Computed values

| Crystal | Symmetry | Theory | Remark | Result |
|---|---|---|---|---|
| tetragonal Ba2Sr2P2O | I4/mmm, #139 | optB88-vdW | - | cell volume V 400.8 Å³; number of atoms in the cell 14 |
| Pd3AgCu2 | P4/mmm | HISS+SOC | - | cell volume V 86.73 Å³; number of atoms in the cell 6; volume per atom 14.46 Å³ |
| monoclinic Li4TaBiNb2O12 | C2, #5 | DFT-PBEsol | - | cell volume V (Z = 2) 501.7 Å³ |
| Pt | Fm-3m | DFT (r2SCAN) | - | cell volume V (4 atoms) 61.31 Å³ |
| tetragonal VRh2 | I4/mmm, #139 | DFT (r2SCAN) | - | cell volume V 81.25 Å³; number of atoms in the cell 6; volume per atom 13.54 Å³ |
| hexagonal BaPO3 | P6_3mc, #186 | DFT-PBE | - | cell volume V (Z = 4) 345.6 Å³ |
| monoclinic TaTe3 | P2_1/m, #11 | r2SCAN+D3(BJ) | - | cell volume V (Z = 4) 439.8 Å³; volume per atom 27.49 Å³ |
| Nb2PtAl3 | P3m1 | r2SCAN+SOC | - | cell volume V (6 atoms) 98.66 Å³; volume per atom 16.44 Å³ |
| Hg3V5O14 | P31m | PBE+U | - | cell volume V (22 atoms) 342.8 Å³ |
| MgHgZn2Se4 | I-42m | r2SCAN+rVV10 | - | cell volume V 397.0 Å³; number of formula units Z 2; volume per atom 24.81 Å³ |
| tetragonal VNb7 | P4/mmm, #123 | PET-OMat-S (machine-learned potential) | - | cell volume V 142.0 Å³; number of atoms in the cell 8 |
| cubic ZnHg3Se4 | P-43m, #215 | BEEF-vdW | - | cell volume V 238.1 Å³; number of formula units Z 1; volume per atom 29.77 Å³ |
| monoclinic MgZn5O6 | Cm, #8 | MACE-MPA-0 (machine-learned potential) | - | cell volume V (24 atoms) 296.8 Å³; volume per atom 12.37 Å³ |
| rhombohedral RaPdCl6 | R-3m, #166 | PET-MAD-S 1.6 (machine-learned potential) | - | cell volume V (hexagonal axes) 649.6 Å³; number of atoms in the cell 24 |
| HfPt2Ag | P4/mmm | DFT (r2SCAN) | - | cell volume V (4 atoms) 67.84 Å³; volume per atom 16.96 Å³ |
| trigonal Ti6N6TeS2 | P-31m, #162 | hybrid DFT (HSE06) | - | cell volume V 189.7 Å³; number of formula units Z 1 |
| rhombohedral Li4PbSb2 | R-3m, #166 | DFT (r2SCAN) | - | cell volume V (hexagonal axes) 476.2 Å³; number of atoms in the cell 21 |
| trigonal Pr2O2Se | P-3m1, #164 | DFT-PBEsol | - | cell volume V (Z = 1) 91.79 Å³; volume per atom 18.36 Å³ |
| monoclinic WMoS2Se2 | Cm, #8 | PBE+D3(BJ) | - | cell volume V 221.1 Å³; number of formula units Z 2 |
| CoRu2Be3 | P63/mmc | DFT (r2SCAN) | - | cell volume V 118.0 Å³; number of atoms in the cell 12 |
| cubic MgHfRhCu | F-43m, #216 | DFT (r2SCAN) | - | cell volume V 255.2 Å³; number of atoms in the cell 16 |
| Na4Be2SnSi6O18·2H2O | C2/c | DFT (r2SCAN) | - | cell volume V (148 atoms) 1631 Å³; volume per atom 11.02 Å³ |
| monoclinic La2O2(SO4) | C2/c, #15 | rVV10 | - | cell volume V 505.1 Å³; number of formula units Z 4; volume per atom 14.03 Å³ |
| Ba3SnN | P63/mmc | r2SCAN+rVV10 | - | cell volume V 336.6 Å³; number of atoms in the cell 10 |
| trigonal MnNbBi2 | P-3m1, #164 | PET-OMat-S (machine-learned potential) | - | cell volume V 95.67 Å³; number of formula units Z 1 |
| C32H26P2O4 | P-1 | PBEsol+D3(BJ) | - | cell volume V (64 atoms) 577.4 Å³; volume per atom 9.022 Å³ |
| cubic Sc2CuGa | Fm-3m, #225 | DFT (r2SCAN) | - | cell volume V 286.4 Å³; number of formula units Z 4 |
| MgTe | F-43m | DFT (LDA) | - | cell volume V 259.9 Å³; number of atoms in the cell 8 |
| PtWS4 | R-3m | r2SCAN+rVV10 | - | cell volume V (hexagonal axes) 347.5 Å³; number of atoms in the cell 18 |
| Hg4S2SeTe | P3m1 | DFT-PBEsol | doubtful | cell volume V 228.8 Å³; number of formula units Z 1 |
| tetragonal Ga4P3Sb | I-42m, #121 | DFT (r2SCAN) | - | cell volume V (16 atoms) 354.0 Å³; volume per atom 22.13 Å³ |
| monoclinic Bi2(SeO3)2(SeO4) | C2/c, #15 | HSEsol | - | cell volume V (Z = 4) 883.2 Å³ |